Computed values

compound  space group  case  theory  remark  result
IrPTe  Pbca  temperature: 300  Boltzmann equation in PET-MAD, on a structure that the potential relaxed and DFT didn't  -  average phonon thermal conductivity at 300 K from Boltzmann transport with an ML potential 27.39 W/m·K; largest eigenvalue of the κl tensor at 300 K (MLIP + BTE) 31.93 W/m·K; Boltzmann-transport lattice thermal conductivity κl along the poorest-conducting direction at 300 K from a machine-learned force field 19.92 W/m·K; max-to-min anisotropy ratio of the phonon thermal conductivity at 300 K from BTE calculations with a machine-learned force field 1.60; average isotopically pure lattice thermal conductivity at 300 K (BTE, machine-learning potential) 29.40 W/m·K; average phonon linewidth-to-frequency ratio at 300 K from the Boltzmann transport equation with a machine-learned interatomic potential 0.20 %
Bi1 C1 Na2 O7 P1  P2₁/m  -  r2SCAN shifted to the HSE06 gap  -  photon energy hν at the 1 per micron onset of direct absorption 5.22 eV; calculated onset energy in excess of the band gap Eg 0.17 eV; photon energy hν at the 10 per micron onset of direct absorption 5.44 eV; direct optical absorption coefficient α at λ = 589 nm 0.00 per μm; ideal PCE at 0.5 μm absorber thickness (direct transitions only) 0.0 %
Co (0001) on top of WO₃ (001)  -  -  r2SCAN+rVV10  this method failed a lab check: a work of adhesion's change between two substrates  interfacial work of separation 1.01 J/m^2; work of adhesion (capped at twice the metal surface energy) 1.01 J/m^2; equilibrium contact angle 127 degrees
Au3 Y1 Zn2  P6₃/mmc  -  r2SCAN  -  electric field gradient Vzz at Y -2.07 ×10²¹ V/m²; asymmetry parameter η of the Y EFG tensor 0.00; electric field gradient Vzz at Zn 3.41 ×10²¹ V/m²; asymmetry parameter η of the Zn EFG tensor 0.00; magnitude of e²qQ/h at the Zn site 10.1 MHz; highest NQR transition frequency for Zn 3.02 MHz
Cu2 In1 O4 Sc1  P3̄m1  -  r2SCAN  -  vibrational free energy at 50 K 60 meV per atom; vibrational free energy at 100 K 57 meV per atom; vibrational free energy at 200 K 46 meV per atom; vibrational free energy at 298 K 26 meV per atom; vibrational free energy at 600 K -71 meV per atom; vibrational free energy at 1000 K -257 meV per atom
As3 Sb2 Sc6 Te1  C2/m  neutral Sc antisite on the Sb site (Sc_Sb), 36-atom cell, chemical potentials of the pure elements  TM  doubtful: it includes the strain energy of another functional's geometry  ΔEf 3.71 eV
AgRhIrO6  P-31c  -  r2SCAN  -  formation energy per atom -0.61 eV/atom
Cs1 Cu1 K4 O2 Se1  P4/mmm  uniaxially strained by +0.75% along [001]  PBEsol  -  cell volume per atom 28.5 Å³/atom
N2 Sr1 Zr1  R3̄m  (0001) plane strained biaxially by +3.6%, remaining dimensions unchanged  r2SCAN  -  elastic strain energy 44.14 meV per atom; mean in-plane stress (negative in compression) 12.68 GPa
RbLuFeO3  Cmcm  -  r2SCAN+U  -  calculated minimum direct band gap 1.84 eV
Bi1 O4 Sc1  Cmmm  under 6 GPa pressure  LMBJ  -  CBM effective mass 0.37 m0
B2 Co1 Ni4 Pd1  Pmn2₁  -  PBEsol  -  formation energy per atom -0.23 eV/atom